Crystal & Space group & Method & Result & observed \\
\hline
hcp Sc & - & PBEsol & lowest optical-branch frequency at the BZ center (negative for an imaginary mode) 135.6 cm-1; mean coefficient of linear thermal expansion at room temperature 8.982 ppm/K; mean Gruneisen parameter ⟨γ⟩ (300 K) 0.881; isobaric heat capacity at room temperature 25.10 J/(mol K); entropy (298.15 K) 34.02 J/(mol K) & linear thermal expansion coefficient 10 10⁻⁶/K, Grüneisen parameter 1.17 (hcp, lattice part, thermal expansion and heat capacity), heat capacity 25.52 J/(mol K) (α, 298 K), standard entropy 8.28 cal/(mol K) (α, 298 K) \\
rock-salt InN & Fm-3m & PET-OMAD-S (machine-learned potential) & mean coefficient of linear thermal expansion at room temperature 12.65 ppm/K; mean Gruneisen parameter ⟨γ⟩ (300 K) 2.324; isobaric heat capacity at room temperature 43.68 J/(mol K); entropy (298.15 K) 48.14 J/(mol K) & InN (hexagonal, P63mc): standard entropy 43.5 J/(mol K) (298 K); InN (wurtzite, P63mc): linear thermal expansion coefficient 3.8 10⁻⁶/K (298 K), heat capacity 41.74 J/(mol K) (300 K, calorimetry) \\